Crystal, Space group, Functional, IPA birefringence Δn(0) in the static limit, Long-wavelength refractive index (IPA)
ZnCdSi2As4, I-4, "r2SCAN with independent particles and HSE06's gap, at long wavelengths", 0.007, 3.23